DFT results

crystal  symmetry  theory  result
Cs4Co3F10  P-1  HSE06 hybrid DFT  maximum absolute local magnetic moment on Co (atomic-sphere integration) 2.64 μ_B
C₁₄H₁₈CuN₄O₁₄  P1̄  HSE06 hybrid DFT  maximum absolute local magnetic moment on Cu (atomic-sphere integration) 0.77 μ_B
TlCa₃Fe₂O₈  Pmm2  HSE06 hybrid DFT  maximum absolute local magnetic moment on Fe (atomic-sphere integration) 3.62 μ_B; maximum absolute local magnetic moment on O (atomic-sphere integration) 0.13 μ_B
copper germanate  R3̄  HSE06 hybrid DFT  maximum absolute local magnetic moment on Cu (atomic-sphere integration) 0.74 μ_B
Rb₃Fe(PO₄)₂  C2/m  HSE06 hybrid DFT  maximum absolute local magnetic moment on Fe (atomic-sphere integration) 4.14 μ_B
Sr₃CuTa₂O₉  C2/m  HSE06 hybrid DFT  maximum absolute local magnetic moment on Cu (atomic-sphere integration) 0.79 μ_B
MgPa2S5  Pbam  HSE06 hybrid DFT  maximum absolute local magnetic moment on Pa (atomic-sphere integration) 0.79 μ_B
MgGaTiO₄  P4₁22  HSE06 hybrid DFT  maximum absolute local magnetic moment on Ti (atomic-sphere integration) 0.68 μ_B
BaCu₂(PO₄)₂·H₂O  P2₁2₁2₁  HSE06 hybrid DFT  maximum absolute local magnetic moment on Cu (atomic-sphere integration) 0.77 μ_B
Cu6SnO8  Fm-3m  HSE06 hybrid DFT  maximum absolute local magnetic moment on Cu (atomic-sphere integration) 0.69 μ_B
Ba₄AsP₂  I4̄2d  HSE06 hybrid DFT  maximum absolute local magnetic moment on As (atomic-sphere integration) 0.26 μ_B; maximum absolute local magnetic moment on P (atomic-sphere integration) 0.22 μ_B
SrFe₃O(PO₄)₃  P2₁/m  HSE06 hybrid DFT  maximum absolute local magnetic moment on Fe (atomic-sphere integration) 4.07 μ_B; maximum absolute local magnetic moment on O (atomic-sphere integration) 0.13 μ_B
FeSc7Br12  R-3  HSE06 hybrid DFT  maximum absolute local magnetic moment on Fe (atomic-sphere integration) 1.23 μ_B; maximum absolute local magnetic moment on Sc (atomic-sphere integration) 0.17 μ_B
YbBi₂O₄  P2₁/m  HSE06 hybrid DFT  maximum absolute local magnetic moment on Yb (atomic-sphere integration) 0.81 μ_B
V(SO₄)F  P1̄  HSE06 hybrid DFT  maximum absolute local magnetic moment on V (atomic-sphere integration) 1.54 μ_B
Cs₂CuMnBr₆  P4/nmm  HSE06 hybrid DFT  maximum absolute local magnetic moment on Mn (atomic-sphere integration) 4.40 μ_B; maximum absolute local magnetic moment on Cu (atomic-sphere integration) 0.48 μ_B
Ba₅Mn₃O₁₂Cl  P6₃/m  HSE06 hybrid DFT  maximum absolute local magnetic moment on Mn (atomic-sphere integration) 1.56 μ_B
LaScTcO₆  C2  HSE06 hybrid DFT  maximum absolute local magnetic moment on Tc (atomic-sphere integration) 0.49 μ_B
CsCrTiF₆  C2  HSE06 hybrid DFT  maximum absolute local magnetic moment on Cr (atomic-sphere integration) 3.14 μ_B; maximum absolute local magnetic moment on Ti (atomic-sphere integration) 0.71 μ_B
KNa₂RuCl₆  R3  HSE06 hybrid DFT  maximum absolute local magnetic moment on Ru (atomic-sphere integration) 0.77 μ_B
C₈H₁₆Mn₃N₆O₁₆  P1̄  HSE06 hybrid DFT  maximum absolute local magnetic moment on Mn (atomic-sphere integration) 4.25 μ_B
TlAg₂VCl₆  P1  HSE06 hybrid DFT  maximum absolute local magnetic moment on V (atomic-sphere integration) 1.76 μ_B
YScCr2O6  R3  HSE06 hybrid DFT  maximum absolute local magnetic moment on Cr (atomic-sphere integration) 2.44 μ_B
AlTi₄S₈  F4̄3m  HSE06 hybrid DFT  maximum absolute local magnetic moment on Ti (atomic-sphere integration) 0.62 μ_B